Calculated properties

| Crystal | Symmetry | Method | Color coordinate L* | a* coordinate in CIELAB color space | b* value | CIELAB chroma C* |
|---|---|---|---|---|---|---|
| Ba2TaAs3 | Cmcm | r²SCAN+rVV10 | 66 | 2 | -2 | 3 |
| Mn4Ir7Ge6 | Im-3m | DFT (r2SCAN) | 76 | -4 | 0.00 | 4 |
| Zr3NiBi | P2_1/m | DFT (r2SCAN) | 74 | 0.00 | 2 | 2 |
| CsCl-type TiRh | - | DFT (r2SCAN) | 70 | -2 | -5 | 5 |
| Y2Mg | Cmcm | DFT (r2SCAN) | 80 | -1 | 0.00 | 1 |
| Y2MnAgC | P4/mmm | DFT (r2SCAN) | 72 | -8 | 3 | 9 |
| LiTlTeS3 | Cmcm | DFT (r2SCAN) | 71 | -2 | -4 | 4 |
| BaNiCuGe2 | I-4m2 | DFT (r2SCAN) | 72 | 9 | 4 | 10 |
| NbNi2B2 | Cmc2_1 | DFT (r2SCAN) | 78 | 1 | 4 | 4 |
| Ti2CSb | R-3m | DFT (r2SCAN) | 78 | -3 | 15 | 15 |
| LaCuAl3 | I-4m2 | DFT (r2SCAN) | 80 | 0.00 | -4 | 4 |
| Sc4NCl5 | C2/m | DFT (r2SCAN) | 71 | -13 | 8 | 16 |
| CaMg2Zn | Cmcm | DFT (r2SCAN) | 87 | 2 | 4 | 4 |
| Ag3Zn2Al | P4/mmm | DFT (r2SCAN) | 84 | -1 | -3 | 3 |
| D022-ordered CrNi3 | - | DFT (r2SCAN) | 85 | -1 | 1 | 2 |
| Hf6RuIr5 | P2/m | DFT (r2SCAN) | 76 | 1 | 6 | 6 |
| HfTiC | C2/m | DFT (r2SCAN) | 73 | 1 | 8 | 8 |
| LaPdIn5 | P4/mmm | DFT (r2SCAN) | 85 | 1 | 3 | 3 |
| TaNbMo2B4 | Amm2 | DFT (r2SCAN) | 77 | 2 | 4 | 5 |
| EuVF6 | R-3 | r²SCAN+U | 25 | 0.00 | -2 | 2 |
| Pd8Sn2Bi | Immm | DFT (r2SCAN) | 82 | -1 | 7 | 7 |
| MgZrCoRh | P4mm | DFT (r2SCAN) | 75 | 1 | 1 | 2 |
| Sc6CuIn2 | P-62m | DFT (r2SCAN) | 74 | 4 | 4 | 6 |
| Sc5Sn3S | P6_3/mcm | DFT (r2SCAN) | 76 | -1 | 6 | 6 |